Ba2Zn3Ga4Sn (P-4m2), neutral Ga vacancy (site 2 of 3), 30-atom cell, from the pure elements by SOGGA (remark: doubtful: it includes the strain energy of another functional's geometry) => E_f 1.24 eV